First-principles data

monoclinic WLiO₃F in C2/m by r²SCAN+rVV10 → net spin moment 0.0 μ_B/atom
cubic Cd₃MgBa₄ in Im-3m by DFT-r2SCAN → net spin moment 0.0 μ_B/atom
Na2TiO3 in P21/c by DFT-r2SCAN → crystal density 2.96 g/cm^3, formation energy with respect to competing phases 11 meV per atom, cohesive energy E_c 5.21 eV per atom [experiment: Na2TiO3 (phase not stated): density 3.19 g/cm³]
zinc-blende aluminium phosphide, applied [110]–[001] shear of +3.6% by DFT-PBEsol → compression modulus 86 GPa [experiment: unstrained AlP (F-43m): bulk modulus 95 GPa]